First-principles data

Crystal, Symmetry, System, Theory, Remark, Energy relative to the Cm order [meV/atom]
Ag3AuSb4Te4, P1, P1 order, HSE06, doubtful: it includes the strain energy of another functional's geometry, -0.473